Simulation summary

1. Ti<sub>4</sub>N<sub>5</sub> (I4/m, tetragonal): r²SCAN position of the reflectivity dip 440 nm, dip reflectance 33 %
2. Pd<sub>3</sub>Te (Fm-3m, cubic): r²SCAN position of the reflectivity dip 430 nm, dip reflectance 40 %